Formula & Symmetry & Theory & E_above_hull [meV per atom] & D_calc [g/cm³] \\
\hline
orthorhombic B1 Mg1 O4 V1 & Cmcm & r2SCAN+U & 94 & 3.98 \\